Computed values

| Compound | Symmetry | System | Method | Remark | Result |
|---|---|---|---|---|---|
| MnCoGe | Pnma | - | r2SCAN | - | absolute value of the spin polarization at E$_{F}$ 84 % |
| Ba$_{2}$GaTeSe$_{5}$ | Cmc2$_{1}$ | - | r2SCAN+rVV10 | - | shortest Ga–Se distance 2.38 Å; shortest Te–Se distance 2.61 Å; shortest Ba–Se distance 3.22 Å |
| CoPO$_{4}$ (cobalt(III) phosphate) | Cmcm | - | r2SCAN+U shifted to the HSE06 gap | - | refractive index extrapolated to infinite wavelength 2.08; high-frequency dielectric constant 4.31; n(589 nm) 2.28; optical birefringence (λ → ∞) 0.404; birefringence Δn at 589 nm 0.614; photon energy hν at the 1 per micron onset of direct absorption 2.78 eV |
| ordered In$_{0.75}$Ga$_{0.25}$P (210) surface | P-43m | P termination above 2 In, from the bulk band edges | r2SCAN | - | surface electron affinity 3.85 eV |
| a-Si$_{0.61}$La$_{0.39}$O$_{1.313}$N$_{0.328}$ | - | - | r2SCAN+rVV10 | a learned potential made the glass; this method failed its lab check; its conductivities tend to be low | thermal conductivity at 600 K from Allen-Feldman theory 0.780 W/m·K |
| Fm-3m NaF(100) on C2/c GdNbO4(110) | - | - | r2SCAN+rVV10 | - | work of interfacial separation 0.751 J m-2; shortest nearest-neighbour distance across the interface 2.27 Å; dipole-induced potential shift at the interface -0.747 eV |
| MgNiRuSn | F-43m | - | r2SCAN | - | average volume per atom 14.9 A^3/atom |
| CrCoRuSi | F-43m | - | r2SCAN | - | formation energy per atom -0.33 eV/atom |